## CaPa2N4 (space group P2/m)
r2SCAN results
net magnetic moment: 0.00 μB per formula unit